First-principles data

MnSn2I6 (space group P-31m, no. 162) by r2SCAN + SOC → anisotropy constant K -0.025 MJ/m³, MCA energy -0.054 meV per magnetic atom
Ca2MnTe3 (space group Cmcm, no. 63) by r2SCAN + SOC → anisotropy constant K 0.18 MJ/m³, MCA energy 0.20 meV per magnetic atom
TaMn2 (space group P63/mmc, no. 194) by r2SCAN + SOC → anisotropy constant K 6.37 MJ/m³, MCA energy 0.85 meV per magnetic atom
V4Mo3Fe (space group P4/mmm) by r2SCAN + SOC → anisotropy constant K -0.24 MJ/m³
ScV2 (space group I4/mmm) by r2SCAN + SOC → anisotropy constant K 0.23 MJ/m³, MCA energy 0.038 meV per magnetic atom
CuMnHfS4 (space group Imma) by r2SCAN + SOC → anisotropy constant K 0.30 MJ/m³, MCA energy 0.25 meV per magnetic atom
V5Mn4Pd (space group P4/mmm, no. 123) by r2SCAN + SOC → anisotropy constant K -0.33 MJ/m³, MCA energy -0.031 meV per magnetic atom, spin magnetization μ₀M 0.10 T
La3MnBi5 (space group P63/mcm, no. 193) by r2SCAN + SOC → anisotropy constant K -4.00 MJ/m³, MCA energy -6.7 meV per magnetic atom, spin magnetization μ₀M 0.16 T
LaCrSi2 (space group Cmcm) by r2SCAN + SOC → anisotropy constant K 0.10 MJ/m³, MCA energy 0.052 meV per magnetic atom
V2Pd6Zn (space group Fmmm, no. 69) by r2SCAN + SOC → anisotropy constant K 0.095 MJ/m³, MCA energy 0.039 meV per magnetic atom
Na3Cd2RuO6 (space group C2/m) by r2SCAN + SOC → anisotropy constant K 0.28 MJ/m³, MCA energy 0.26 meV per magnetic atom
CrRh4CuAl2 (space group P4/mmm, no. 123) by r2SCAN + SOC → anisotropy constant K 0.58 MJ/m³, MCA energy 0.38 meV per magnetic atom
LaCo3Ga2 (space group P6/mmm) by r2SCAN + SOC → anisotropy constant K -1.10 MJ/m³, MCA energy -0.22 meV per magnetic atom
Hf6FeAl2 (space group P-62m, no. 189) by r2SCAN + SOC → anisotropy constant K 0.81 MJ/m³, MCA energy 0.89 meV per magnetic atom
Pd5Pt4Au (space group P4/mmm, no. 123) by r2SCAN + SOC → anisotropy constant K 0.99 MJ/m³, MCA energy 0.11 meV per magnetic atom, spin magnetization μ₀M 0.19 T
Mn4FeCo10Ge5 (space group R-3m, no. 166) by r2SCAN + SOC → anisotropy constant K -0.011 MJ/m³, spin magnetization μ₀M 1.32 T
Mn2CrF6 (space group P42/mnm) by r2SCAN + SOC → anisotropy constant K 0.52 MJ/m³, MCA energy 0.13 meV per magnetic atom
TlCaMnCl5 (space group C2/c) by r2SCAN + SOC → anisotropy constant K 0.022 MJ/m³, MCA energy 0.031 meV per magnetic atom
MnGeO3 (space group Pmma, no. 51) by r2SCAN + SOC → anisotropy constant K 0.21 MJ/m³, MCA energy 0.066 meV per magnetic atom [measured: MnGeO3 (orthopyroxene (enstatite type), Pbca): magnetic anisotropy constant = 0.0043 MJ/m³ (K1 within the (100) plane, antiferromagnetic state)]
YCuMnTe3 (space group Cmcm) by r2SCAN + SOC → anisotropy constant K 0.43 MJ/m³, MCA energy 0.46 meV per magnetic atom
Sc2CrGaC (space group P4/mmm, no. 123) by r2SCAN + SOC → anisotropy constant K -0.33 MJ/m³, MCA energy -0.17 meV per magnetic atom
KNa2PbF8 (space group P2/m, no. 10) by r2SCAN + SOC → anisotropy constant K 0.012 MJ/m³, MCA energy 0.0073 meV per magnetic atom